{"formula": "rock-salt TaC", "sg": "Fm-3m", "xc": "G0W0@r2SCAN", "lifetime of electrons at 2 eV by G0W0 [fs]": 12.0, "inelastic mean free path of electrons at 2 eV by G0W0 [nm]": 10.7, "inelastic mean free path of electrons at 5 eV by G0W0 [nm]": 2.2, "lifetime of holes at 2 eV by G0W0 [fs]": 14.6, "inelastic mean free path of holes at 2 eV by G0W0 [nm]": 9.4}
{"formula": "Mg4Pt2Ag", "sg": "R-3m", "xc": "G0W0@r2SCAN", "lifetime of electrons at 2 eV by G0W0 [fs]": 6.7, "inelastic mean free path of electrons at 2 eV by G0W0 [nm]": 6.7, "inelastic mean free path of electrons at 5 eV by G0W0 [nm]": 1.84, "lifetime of holes at 2 eV by G0W0 [fs]": 9.2, "inelastic mean free path of holes at 2 eV by G0W0 [nm]": 4.3}
{"formula": "MgNiAl3", "sg": "P21/m", "xc": "G0W0@r2SCAN", "lifetime of electrons at 2 eV by G0W0 [fs]": 11.6, "inelastic mean free path of electrons at 2 eV by G0W0 [nm]": 9.1, "inelastic mean free path of electrons at 5 eV by G0W0 [nm]": 2.19, "lifetime of holes at 2 eV by G0W0 [fs]": 9.6, "inelastic mean free path of holes at 2 eV by G0W0 [nm]": 1.8}
{"formula": "Ac2BiTe", "sg": "Pmmn", "xc": "G0W0@r2SCAN", "lifetime of electrons at 2 eV by G0W0 [fs]": 4.8, "inelastic mean free path of electrons at 2 eV by G0W0 [nm]": 3.2, "inelastic mean free path of electrons at 5 eV by G0W0 [nm]": 0.5, "lifetime of holes at 2 eV by G0W0 [fs]": 12.6, "inelastic mean free path of holes at 2 eV by G0W0 [nm]": 2.8}
{"formula": "TiTaC2", "sg": "I41/amd", "xc": "G0W0@r2SCAN", "lifetime of electrons at 2 eV by G0W0 [fs]": 6.9, "inelastic mean free path of electrons at 2 eV by G0W0 [nm]": 2.5, "inelastic mean free path of electrons at 5 eV by G0W0 [nm]": 1.0, "lifetime of holes at 2 eV by G0W0 [fs]": 15.6, "inelastic mean free path of holes at 2 eV by G0W0 [nm]": 11.8}
{"formula": "TaWN2", "sg": "P-6m2", "case": "start: r²SCAN", "xc": "G0W0@r2SCAN", "lifetime of electrons at 2 eV by G0W0 [fs]": 5.3, "inelastic mean free path of electrons at 2 eV by G0W0 [nm]": 2.3, "lifetime of holes at 2 eV by G0W0 [fs]": 16.9, "inelastic mean free path of holes at 2 eV by G0W0 [nm]": 6.1, "inelastic mean free path of electrons at 5 eV by G0W0 [nm]": 0.8}